Calculated properties

compound	space group	system	theory	remark	result
Hf3Mn2Al6	Pmmn	-	DFT-r2SCAN	-	calculated band gap 0.0 eV
La3SnO6	R-3	free carriers (electrons)	HSE06 with spin–orbit coupling	-	Seebeck coefficient at 300 K (doping 1e+18 per cm³) -702 μV/K; Seebeck coefficient at 300 K (doping 1e+19 per cm³) -503 μV/K; Seebeck coefficient at 300 K (doping 1e+20 per cm³) -304 μV/K; Seebeck coefficient at 300 K (doping 1e+21 per cm³) -97 μV/K
Sb2O2Se (110)	I4/mmm	-	DFT-r2SCAN	perhaps lowered by a distortion	surface energy 0.0 J/m2
W3MoS4Te4	P3m1	-	PET-OMAD-S+D3(BJ) (machine-learned potential)	-	lowest optical phonon at the zone centre (negative if imaginary) 20.88 cm⁻¹